DFT results

## B6P (Pmna, No. 53)
DFT-HSE06 results
calculated Eg (direct): 1.45 eV

## CsNpBr4 (Cmcm)
DFT-HSE06 results
calculated Eg (direct): 3.78 eV

## ZrIn2F11 (Ibam, No. 72)
DFT-HSE06 results
calculated Eg (direct): 3.04 eV

## Li2Cr2B4O12H3 (P1, No. 1)
r2SCANh results
calculated Eg (direct): 1.66 eV
mass density: 3.55 g/cm^3
E_hull (compound itself excluded from the hull): 77 meV per atom

## Fe4CaBaO7 (Cc, No. 9)
DFT-HSE06 results
calculated Eg (direct): 2.08 eV

## LaI3 (R-3c, No. 167)
DFT-HSE06 results
calculated Eg (direct): 3.96 eV

## RhAl2Br8 (C2/m, No. 12)
DFT-HSE06 results
calculated Eg (direct): 2.39 eV

## MgGdB5O10 (P21/c, No. 14)
DFT-HSE06 results
calculated Eg (direct): 7.79 eV

## Sc2Zn2O5 (R3m, No. 160)
DFT-HSE06 results
calculated Eg (direct): 4.26 eV

## C7H13Cl2N3O2 (P21, No. 4)
DFT-HSE06 results
calculated Eg (direct): 5.64 eV
calculated fundamental gap including spin–orbit effects: 5.61 eV

## C6H16N6O6 (P21/c)
r2SCAN+rVV10 results
calculated Eg (direct): 3.27 eV

## VFe2KCl8 (P-1, No. 2)
DFT-HSE06 results
calculated Eg (direct): 1.92 eV

## AgInGeS4 (I-4)
DFT-HSE06 results
calculated Eg (direct): 2.17 eV

## KCuIrBr6 (C2)
DFT-HSE06 results
calculated Eg (direct): 1.43 eV

## KSmF4 (Pnma)
DFT-HSE06 results
remark: 4f levels left out
calculated Eg (direct): 9.61 eV

## CeSrBaO4 (Pmc21, No. 26)
DFT-HSE06 results
calculated Eg (direct): 4.28 eV

## Ag2Mo3O10 (C2/m)
DFT-r2SCAN results
calculated Eg (direct): 0.23 eV

## Zn2MgS3 (Cmc21, No. 36)
DFT-HSE06 results
calculated Eg (direct): 3.89 eV

## Cs3P2Cl9 (P-3m1, No. 164)
DFT-HSE06 results
calculated Eg (direct): 2.80 eV
calculated fundamental gap including spin–orbit effects: 2.75 eV

## CaBa3P2Cl2 (Cm, No. 8)
DFT-HSE06 results
calculated Eg (direct): 1.95 eV
calculated fundamental gap including spin–orbit effects: 1.90 eV

## PtBa2O4 (I41/acd, No. 142)
DFT-r2SCAN results
calculated Eg (direct): 0.21 eV
calculated fundamental gap including spin–orbit effects: 0.37 eV

## MgNiMnO9P2 (Pnma, No. 62)
DFT-HSE06 results
calculated Eg (direct): 2.22 eV

## MnCuP2O7 (C2, No. 5)
r2SCAN+U results
calculated Eg (direct): 0.55 eV

## MgGd6Si2S14 (P3, No. 143)
DFT-HSE06 results
calculated Eg (direct): 3.05 eV

## NiMo2O7 (P-1)
r2SCAN+U+rVV10 results
calculated Eg (direct): 3.47 eV

## MoTaS4 (Pm, No. 6)
r2SCAN+rVV10 results
calculated Eg (direct): 0.33 eV
calculated fundamental gap including spin–orbit effects: 0.08 eV

## LiNaSbCl6 (P-31c, No. 163)
DFT-HSE06 results
calculated Eg (direct): 2.62 eV
calculated fundamental gap including spin–orbit effects: 0.80 eV

## CrRb3Cl6 (R-3c, No. 167)
DFT-HSE06 results
calculated Eg (direct): 4.25 eV

## ZrSr6O8 (Fm-3m, No. 225)
DFT-HSE06 results
calculated Eg (direct): 5.32 eV
calculated fundamental gap including spin–orbit effects: 5.29 eV

## Mn6GePo4 (P4/n, No. 85)
DFT-HSE06 results
calculated Eg (direct): 0.81 eV

## PbPo (Fm-3m, No. 225)
DFT-HSE06 results
calculated Eg (direct): 0.70 eV

## Mn3O4 (I41/amd), on the r2SCAN+U structure
CAM-B3LYP results
calculated Eg (direct): 6.04 eV